DFT (r2SCAN) run on Ba2AuO2Cl (R-3m) finished: compression modulus = 46 GPa
DFT (r2SCAN) run on Al3MnGe (Cmcm, No. 63) finished: largest site-resolved magnetic moment = 3.16 μ_B, saturation magnetic polarisation Js = 0.00 T, abs(P(EF)) = 0.00 %, energy change from FM to the most stable non-FM ordering = -51 meV per magnetic atom
r2SCAN+SOC run on AgLaMg2 (F-43m, No. 216), V_{Ag}^0 center, 64-atom cell finished: density of states within about 0.4 eV of the Fermi energy = 0.615 states/eV per atom
r2SCAN with HSE06 band edges run on rhombohedral LaOF, Tb_{La} center (remark: further charges may be stable) finished: 0–0 transition energy for electron capture starting from charge state +1 = 5.05 eV, relaxation energy for electron capture in charge state +1 = 1.54 eV, average vibrational quantum for electron capture by a centre of charge +1 = 45 meV, lower bound on the electron–phonon coupling strength (Huang–Rhys S) for electron capture at defect charge +1 = 34.1, classical energy barrier to non-radiative electron capture by the defect in charge state +1 = 1.99 eV, photoluminescence peak energy for radiative recombination of a conduction-band electron with the defect in charge state +1 = 3.50 eV
DFT (r2SCAN) run on ZnCoZr4 (P4/mcc, No. 124) finished: electric field gradient Vzz at Zr = 6.85 ×10²¹ V/m², ηQ(Zr) = 0.82, magnitude of the Zr quadrupole coupling constant = 29.2 MHz, frequency of the uppermost Zr NQR line = 7.95 MHz, electric field gradient Vzz at Co = -2.21 ×10²¹ V/m², ηQ(Co) = 0.00
DFT (r2SCAN) run on RuMg3 (100) (I4/mmm, No. 139), 6.1 Å film finished: ⟨dNN⟩ = 2.709 Å, minimum nearest-neighbour distance = 2.548 Å
r2SCAN+D3(BJ)-ATM run on Sc2Sr2BaO6 (101) (I4/mmm, No. 139), 8.0 Å film finished: E_surf = 0.87 J/m²
DFT (r2SCAN) run on Ba8IrPdPt2 (Cmmm) finished: Bader partial charge averaged over Ba sites = 0.93 e, Bader partial charge averaged over Ir sites = -2.08 e, Bader partial charge averaged over Pd sites = -1.68 e, Bader partial charge averaged over Pt sites = -1.83 e